DFT results

compound	space group	system	functional	remark	result
CuGeO<sub>3</sub>	C2/m	temperature: 300 K	r2SCAN+rVV10	-	median free path ℓ of the phonons that carry heat 33 nm; median group speed of heat-conducting phonon modes 2.8 km/s; median phonon lifetime (heat-carrying modes) 11 ps
amorphous 77Ta<sub>2</sub>O<sub>5</sub>-23Nb<sub>2</sub>O<sub>5</sub> (mol%)	-	-	r2SCAN with HSE06's shift	a learned potential made the glass	calculated optical band gap E<sub>g</sub> from the Tauc plot 4.375 eV; optical constant n at 633 nm 2.123
Na<sub>2</sub>PdSiP<sub>2</sub>	Ibam	-	r2SCAN	-	EFG V<sub>zz</sub> (P) 3.98 ×10²¹ V/m²; quadrupole asymmetry parameter for phosphorus 0.49
LiAl<sub>2</sub>(OH)<sub>6</sub>Cl	P6<sub>3</sub>/mcm	-	r2SCAN+rVV10	-	average Li Bader charge 0.90 e; average Al Bader charge 2.60 e; average O Bader charge -1.50 e; average H Bader charge 0.62 e; average Cl Bader charge -0.78 e